Computed values

hcp Y (P6$_3$/mmc, #194) | r2SCAN | average on-site IFC (Y): 67 N/m
rhombohedral AlF$_3$ | r2SCAN | average on-site IFC (Al): 394 N/m | average on-site IFC (F): 184 N/m
SrSnS2 (P21/c) | r2SCAN+rVV10 | average on-site IFC (Sr): 72 N/m | average on-site IFC (Sn): 102 N/m | average on-site IFC (S): 88 N/m
SrMgCr(PO$_4$)$_2$ (P$\bar{1}$, #2) | r2SCAN+U | average on-site IFC (Sr): 106 N/m | average on-site IFC (Mg): 130 N/m | average on-site IFC (Cr): 245 N/m | average on-site IFC (P): 1000 N/m | average on-site IFC (O): 334 N/m